Computed values

SnSi₃O₈ in No. 10 was studied in PET-OMat-S (machine-learned potential), where its cell volume V (12 atoms) equals 109.1 Å³.

cubic cesium manganese trifluoride was studied in r2SCAN meta-GGA, where its volume of the unit cell equals 80.55 Å³ and its number of formula units Z equals 1.

Within GFN1-xTB (tight binding), Pb7SSe5Te in R3m is found to have a unit cell volume (hexagonal axes) of 1105 Å³, a number of atoms in the cell of 42 and a volume per atom of 26.30 Å³.

Within r2SCAN+rVV10, Ag₃SiTe₄ in No. 121 is found to have a volume of the conventional unit cell (Z = 2) of 479.2 Å³.

Within DFT-LDA, Na₂LaSbS₄ in No. 10 is found to have a cell volume (8 atoms) of 184.0 Å³ and a volume per atom of 23.00 Å³.

Within GAM, titanium aluminum silicide (Ti₂AlSi₂) in No. 71 is found to have a unit cell volume (10 atoms) of 139.5 Å³.

Within r2SCAN+rVV10, HgVO3 in P-1 is found to have a cell volume V (10 atoms) of 140.3 Å³.

Within WC, HfPd4Ga3 in R-3m is found to have a volume of the conventional unit cell (hexagonal axes) of 367.6 Å³ and a number of atoms in the cell of 24.

ScTiCu₄GaAl in No. 123 was studied in PET-OMAD-S (machine-learned potential), where its unit cell volume equals 109.7 Å³ and its number of formula units Z equals 1.

Within GGA-PBE, tantalum diselenide in No. 62 is found to have a unit-cell volume (Z = 4) of 235.7 Å³ and a volume per atom of 19.64 Å³.

AgH2F3 in C2/c was studied in r2SCAN meta-GGA, where its cell volume V (24 atoms) equals 244.6 Å³ and its volume per atom equals 10.19 Å³.

Within r2SCAN meta-GGA, the Mo-Al compound MoAl₃ in No. 221 is found to have a conventional cell volume of 60.37 Å³ and a number of formula units Z of 1.

GaSn2N in P63/mmc was studied in WC, where its volume of the conventional unit cell (Z = 2) equals 152.9 Å³.

Within GGA-PBEsol, barium arsenide (BaAs₃) in No. 12 is found to have a unit cell volume (Z = 4) of 426.1 Å³.

Within r2SCAN meta-GGA, BeZn₂S₂Se in No. 156 is found to have a unit-cell volume of 113.3 Å³ and a number of formula units Z of 1.

Al2GeSe in I-42d was studied in SevenNet-0 (machine-learned potential), where its unit cell volume equals 380.8 Å³, its number of formula units Z equals 4 and its volume per atom equals 23.80 Å³.

Within AM05, magnesium cadmium telluride (MgCd₅Te₆) in No. 21 is found to have a conventional cell volume (24 atoms) of 820.9 Å³.

inverse Heusler Mn₂RuSi in No. 216 was studied in GGA-PBEsol (remark: doubtful), where its cell volume V equals 186.9 Å³ and its number of formula units Z equals 4.

Within PET-OMat-S (machine-learned potential), magnesium cadmium mercury telluride (Mg₂CdHgTe₄) in No. 82 is found to have a unit cell volume of 568.3 Å³ and a number of atoms in the cell of 16.

Within PET-OMat (a learned potential that was trained on PBE), at its own relaxed structure and not DFT's, beta-Ti3Au in Pm-3n is found to have a volume of the unit cell of 133.2 Å³ and a number of formula units Z of 2.

sodium indium selenide (NaInSe₂) in No. 160 was studied in r2SCAN-L, where its cell volume V (hexagonal axes, Z = 3) equals 295.0 Å³.

rocksalt lead(II) selenide in No. 225 was studied in AM05, where its unit cell volume equals 234.9 Å³, its number of atoms in the cell equals 8 and its volume per atom equals 29.36 Å³.

Na2RhO2F in P-3m1 was studied in GGA-PBEsol, where its conventional cell volume (6 atoms) equals 67.22 Å³.

sodium palladium selenide (Na₂PdSe₂) in No. 36 was studied in r2SCAN meta-GGA, where its volume of the unit cell (20 atoms) equals 449.8 Å³.

soda ash in No. 189 was studied in HSE06 hybrid DFT, where its conventional cell volume (Z = 1) equals 66.54 Å³.

sodium niobium vanadium nitride (Na₂NbVN₄) in No. 99 was studied in r2SCAN meta-GGA, where its unit cell volume (8 atoms) equals 111.0 Å³.

Within r2SCAN meta-GGA, the Sc-Ti-Ni-Sn compound ScTiNi₂Sn₂ in No. 160 is found to have a volume of the unit cell (hexagonal axes, Z = 3) of 327.1 Å³ and a volume per atom of 18.17 Å³.

Within PET-MAD-S 1.6 (machine-learned potential), cesium potassium cadmium phosphide (CsKCd₂P₂) in No. 12 is found to have a unit cell volume of 361.9 Å³ and a number of atoms in the cell of 12.

Within r2SCAN meta-GGA, Eu(BF₄)Cl in No. 31 is found to have a cell volume V of 200.2 Å³, a number of formula units Z of 2 and a volume per atom of 14.30 Å³.

CsSmMnSe3 in Cmcm was studied in r2SCAN+rVV10, where its cell volume equals 744.7 Å³ and its number of atoms in the cell equals 24.

Within GGA-PBEsol, Pb₃NBi in No. 221 is found to have a unit cell volume (Z = 1) of 127.1 Å³.

GeZn₂O₃ in No. 186 was studied in r2SCAN meta-GGA, where its unit cell volume equals 163.2 Å³ and its number of atoms in the cell equals 12.